Simulation summary

Task: estimate the r2SCAN result for K2Cu4Co2S5 (I4/mmm).
Answer: K_0 52 GPa

Task: estimate the r2SCAN+rVV10 result for the 121Sb Mössbauer spectrum of Bi3SbSe3 (No. 11).
Answer: Sb isomer shift relative to InSb -0.89 mm/s, quadrupole coupling eQV_zz at the Sb site 1.28 mm/s, zz component of the Sb electric-field-gradient tensor in its principal axis system -2.93 ×10²¹ V/m² and η_Q(Sb) 0.48

Q: What does r2SCAN with HSE06 band edges give for a V_Te center in Zn8TeSe7 (No. 216) (growth conditions giving the lowest defect formation energy) (remark: further charges may be stable)?
A: The formation energy (E_F = E_g/2) is 1.81 eV.

Task: estimate the LDA result for RbKTl2BrCl3 (No. 6).
Answer: mixing energy relative to RbKTl2Cl4 and RbKTl2Br4 in the P2/m structure 1.451 meV/atom

Task: estimate the r2SCAN+U result for Ca2NiRuO6 (C2/m).
Answer: Ru–O nearest-neighbor distance 1.91 angstrom, Ni–O nearest-neighbor distance 2.01 angstrom and Ca–O nearest-neighbor distance 2.30 angstrom

Task: estimate the r2SCAN result for Y7Mg2Co2 (Imm2).
Answer: Fermi-level density of states 0.74 per eV per atom

Task: estimate the r2SCAN result for a Ni_Au center in BaMg2Au2 (No. 139) (1/10 substitution).
Answer: electronic density of states near the Fermi level (within about 0.4 eV) 0.495 states/eV per atom

Q: What does r2SCAN+rVV10 with HSE06 band edges give for a Na_In center in zinc-blende indium(III) phosphide (growth conditions giving the lowest defect formation energy) (remark: further charges may be stable)?
A: The charge-state -1 formation energy (E_F at the VB maximum) is 3.14 eV and the charge-state -2 formation energy (E_F at the VB maximum) is 3.88 eV.

Q: What does r2SCAN give for CoGa2Al (No. 63)?
A: The net spin moment is 0.00 Bohr magnetons per atom.

Task: estimate the r2SCAN+rVV10 with HSE06 band edges result for P63/mmc WSe2(0001) on Pnma BaI2(001).
Answer: valence-band edge of WSe2 above that of BaI2 0.447 eV and conduction-band edge of WSe2 above that of BaI2 -2.03 eV

Q: What does r2SCAN give for Sc2TiSnN (No. 123)?
A: The Ti-site μ_spin magnitude (incl. SOC) is 0.62 μB.

Task: estimate the r2SCAN+rVV10 result for a (1 0 0)-oriented BiAsS3 surface (No. 62) (terminated by S over As (out of AsS), S, S (out of AsS) and 2 Bi, from the bulk band edges).
Answer: surface ionisation energy 6.04 eV

Q: What does HSEsol give for a sheet of In2S2Se (No. 166) (thickness of 2 layers) (remark: doubtful: the cells may differ in a second way, such as a distortion that only some of them made, so their differences needn't come from the stated change)?
A: The surface electron affinity (EA) is 5.25 eV.

Q: What does PBEsol give for ZrWGe2Si2 (No. 12)?
A: The intrinsic resistivity at 300 K is 16.1 uOhm cm.

Task: estimate the r2SCAN result for LaMg2CrH8 (No. 164).
Answer: electron effective mass 1.40 m0

Task: estimate the r2SCAN+U result for Ti4W6O25 (Cmcm).
Answer: maximum local magnetic moment 0.68 μB, J_s 0.00 T and energy by which FM order is favored over the best competing order -10 meV per magnetic atom